Calculated properties

According to HSE06, Sn-site Ho in ordered Sn₀.₅Ge₀.₅Te (space group R3m) (remark: further charges may be stable; 4f levels left out) has an ε(0/+1) − E_v of 0.28 eV and an E_c − ε(0/+1) of 0.00 eV. According to r2SCAN with HSE06 band edges, a substitutional F impurity at the O site (F_O) in cubic Ba₂SrSeO₆ (space group Fm3̄m) has an ε(0/+1) − E_v of 2.98 eV, an E_c − ε(0/+1) of 1.58 eV, an ε(-1/0) − E_v of 3.11 eV and an E_c − ε(-1/0) of 1.46 eV. According to PBE0, B on Si's site next to La on Hf's site in HfSiO4 (space group I41/amd) has an ε(-1/0) − E_v of 2.00 eV and an ε(-2/-1) − E_v of 2.23 eV. According to r2SCAN with HSE06 band edges, antisite Sn on the K sublattice (Sn_K) in triclinic potassium orthostannate (space group P1̄) (Wyckoff 2i, at 0.22 0.46 0.12 in direct coordinates) (remark: further charges may be stable) has an ε(+1/+3) − E_v of 1.37 eV and an E_c − ε(+1/+3) of 2.63 eV.